First-principles data

CsRb2Cr2F9 (P6_3/mmc)
functional: PBE+U
unit-cell volume (Z = 2): 513.2 Å³

MgZn2TeSe2 (P2_1)
functional: r2SCAN+rVV10
unit-cell volume (12 atoms): 306.7 Å³

Mn3Pd3SiGe2 (P-62m)
functional: MACE-MPA-0 (machine-learned potential)
unit-cell volume: 133.0 Å³
number of formula units Z: 1

K2ZnO2 (I4/mmm)
functional: PET-OMat-S (machine-learned potential)
unit-cell volume: 211.4 Å³
number of atoms in the cell: 10

TlSrWNbO6 (F-43m)
functional: r2SCAN
unit-cell volume: 519.0 Å³
number of formula units Z: 4

Co2CuAl (Fmmm)
functional: HISS
remark: doubtful: the cell isn't fully relaxed
unit-cell volume (16 atoms): 201.8 Å³

spinel Ni2GeO4
functional: HSE06
unit-cell volume: 557.4 Å³
number of formula units Z: 8

WNbAlN3 (P-62c)
functional: PET-OMAD-S (machine-learned potential)
unit-cell volume (12 atoms): 127.4 Å³
volume per atom: 10.62 Å³

B3NSb2 (P3m1)
functional: PBE
unit-cell volume (Z = 2): 175.6 Å³

PdTiS2 (P-1)
functional: r2SCAN+rVV10
unit-cell volume: 1386 Å³
number of atoms in the cell: 80

MgSnO2 (P4mm)
functional: LDA
unit-cell volume (Z = 1): 66.54 Å³

Hg7InS6Cl5 (P-1)
functional: r2SCAN
unit-cell volume: 995.2 Å³
number of atoms in the cell: 38